DFT-r2SCAN gives La5Co2Ge [I4/mcm] a mean atomic volume of 26.5 A^3/atom.
DFT-HSE06 gives Na2LiGaF6 [Fm-3m] a mean atomic volume of 11.5 A^3/atom.
DFT-PBEsol gives Sc6SiGeC2 [Fm-3m] (-0.8% biaxial strain in the (001) plane) a mean atomic volume of 16.7 A^3/atom.
DFT-r2SCAN predicts that Ca3GaAl [Cmcm] has a mean atomic volume of 28.4 A^3/atom.